Formula, Symmetry, Method, Result
TiZrSe4, P4/nbm, GGA-PBE, conventional cell volume 278.3 Å³; number of formula units Z 2
Ca2CuO3 (dicalcium cuprate), Immm, r²SCAN, conventional cell volume 148.7 Å³; number of formula units Z 2
Ti5Zr3N4, Imm2, GGA-PBEsol, conventional cell volume 322.0 Å³; number of formula units Z 2
Ta5HfN6, P-62m, r²SCAN, conventional cell volume 138.1 Å³; number of formula units Z 1; volume per atom 11.51 Å³
C14 Mn2Sc, -, GGA-PBE, conventional cell volume 168.1 Å³; number of formula units Z 4; volume per atom 14.01 Å³
Rb2P3, Fmmm, GGA-PBE, conventional cell volume 1325 Å³; number of formula units Z 8; volume per atom 33.13 Å³
GaInNSb, R3m, GGA-PBEsol, conventional cell volume (hexagonal axes) 261.8 Å³; number of atoms in the cell 12; volume per atom 21.81 Å³
Zr4NiCo, I422, MACE-MPA-0 (machine-learned potential), conventional cell volume 222.7 Å³; number of atoms in the cell 12
ordered InGa0.5Al0.5S3, R3, GGA-PBEsol, "conventional cell volume (hexagonal axes, 30 atoms) 590.5 Å³"
TlInS2, I4/mcm, PET-OMAD-S (machine-learned potential), conventional cell volume (16 atoms) 396.6 Å³
Zn3CaSe4, Amm2, GGA-PBE, conventional cell volume 443.4 Å³; number of formula units Z 2
GeBi2Te4, R-3m, rev-vdW-DF2, "conventional cell volume (hexagonal axes, Z = 3) 682.6 Å³; volume per atom 32.50 Å³"
Ga3Ti, I4/mmm, r²SCAN, conventional cell volume 245.8 Å³; number of atoms in the cell 16
Ni2RuTaO6, R3, r²SCAN, "conventional cell volume (hexagonal axes, Z = 3) 314.9 Å³; volume per atom 10.50 Å³"
Pb2CaTeO6, P21/c, r²SCAN, conventional cell volume 285.2 Å³; number of atoms in the cell 20
MgPbSe2, R3m, DFT-LDA, conventional cell volume (hexagonal axes) 332.0 Å³; number of formula units Z 3